{"compound": "ordered CsW1.5Mo1.5Te1.5Se1.5", "space_group": "P-6", "system": "temperature: 300", "method": "Boltzmann equation in r²SCAN+rVV10", "direction-averaged lattice thermal conductivity κL at 300 K from dispersion-corrected r2SCAN [W/m·K]": 1.78, "κ_lat along the lowest-conductivity axis (T = 300 K, BTE, r²SCAN) [W/m·K]": 0.41, "lattice thermal conductivity anisotropy ratio κ_max/κ_min at 300 K (BTE, r2SCAN)": 10.94, "average relative linewidth ⟨Γ/ω⟩ at 300 K from the r2SCAN phonon Boltzmann equation [%]": 1.34, "wave-like tunneling fraction of the lattice thermal conductivity at 300 K from the Boltzmann transport equation with r2SCAN [%]": 4.16}
{"compound": "PbSnPt10", "space_group": "Pmma", "system": "2/2 superlattice", "method": "PET-OMat-S (machine-learned potential)", "B0 [GPa]": 195}
{"compound": "AgPdBF6", "space_group": "P1", "method": "DFT (r2SCAN)", "Ag 4d electron count per atom (filled states)": 9.9, "occupied Ag 4d band centre relative to the VBM [eV]": -1.14, "Pd 4d electron count per atom (filled states)": 8.5, "occupied Pd 4d band centre relative to the VBM [eV]": -1.40, "B 2p electron count per atom (filled states)": 0.8, "occupied B 2p band centre relative to the VBM [eV]": -7.97}
{"compound": "(0001) Pd3V surface", "space_group": "P6_3/mmc", "system": "film thickness 6.6 Å", "method": "DFT (r2SCAN)", "net spin moment [μB/atom]": 0.49}
{"compound": "MnFe3Nb8O24", "space_group": "P1", "method": "r²SCAN+U", "O 2p electron count per atom (filled states)": 4.9, "occupied O 2p band centre relative to the VBM [eV]": -4.26}
{"compound": "Sr3CaTi4O12", "space_group": "C2", "system": "electrons", "method": "HSE06 + SOC", "Seebeck coefficient (1e+18 cm⁻³ doping, 900 K) [μV/K]": -760, "Seebeck coefficient (1e+19 cm⁻³ doping, 900 K) [μV/K]": -562, "Seebeck coefficient (1e+20 cm⁻³ doping, 900 K) [μV/K]": -365, "Seebeck coefficient (1e+21 cm⁻³ doping, 900 K) [μV/K]": -175}
{"compound": "PdZrAs", "space_group": "Pmmn", "method": "DFT (r2SCAN)", "density of electronic states at εF [per eV per atom]": 0.37}
{"compound": "Al6NaRb2F21", "space_group": "C2", "method": "hybrid DFT (HSE06)", "ion-clamped dielectric constant": 1.85, "optical index n": 1.36, "optical birefringence": 0.005, "sub-bandgap reflectance": 0.023, "electronic polarizability [Å³ per formula unit]": 20.6}
{"compound": "Zn(0001) on Ti-ended Ti2AlN(0001) (211 MAX structure)", "method": "r²SCAN+rVV10", "separation between the metal and substrate slabs [Å]": 2.26}
{"compound": "TlTaAs2O8", "space_group": "P-3m1", "method": "DFT (r2SCAN)", "energy above the hull (EAH) [meV atom⁻¹]": 38, "crystal binding energy relative to isolated atoms [eV/atom]": 4.99, "mass per unit volume [g/cm^3]": 5.38, "E_form (SOC) [eV/atom]": -1.764}
{"compound": "Mn0.25Zr0.75Pt3", "space_group": "Pm-3m", "system": "random alloy", "method": "DFT (r2SCAN)", "mixing enthalpy ΔH_mix [meV atom⁻¹]": -17.9, "Ω (regular solution model) [eV per shared site]": -0.381, "spin magnetisation per atom [μB/atom]": 0.31, "mass per unit volume [g/cm^3]": 17.35, "unit-cell volume increase over the Vegard value [%]": 0.3}
{"compound": "AuRhSc2", "space_group": "P4/mmm", "method": "DFT (r2SCAN)", "minimum Sc–Rh interatomic distance [Å]": 2.80, "minimum Sc–Au interatomic distance [Å]": 2.92}
{"compound": "Cu2YF8", "space_group": "I422", "method": "DFT (r2SCAN)", "spontaneous magnetization [T]": 0.081, "spin polarisation at the Fermi level [%]": 100}
{"compound": "BaMoO3(SeO3)", "space_group": "P21/c", "system": "Cl on O's site, site 4e at 0.49 0.15 0.33", "method": "r²SCAN with HSE06 band edges", "remark": "further charges may be stable", "emission FWHM at 300 K for hole capture in charge state -1 [eV]": 0.58}
{"compound": "WPN", "space_group": "P6_3mc", "method": "hybrid DFT (HSE06)", "calculated Eg (direct) [eV]": 1.80, "calculated band-gap energy (incl. SOC) [eV]": 1.28, "mass per unit volume [g/cm^3]": 10.42, "formation energy with respect to competing phases [meV atom⁻¹]": 14}
{"compound": "Ba2Sr2BiSbO", "space_group": "I4mm", "method": "r²SCAN+rVV10 and r²SCAN", "frequency of the most intense IR-active phonon [cm^-1]": 256, "IR intensity of the most intense mode [km/mol]": 1408, "total infrared intensity [km/mol]": 2885, "highest polar longitudinal optical phonon frequency [cm^-1]": 293}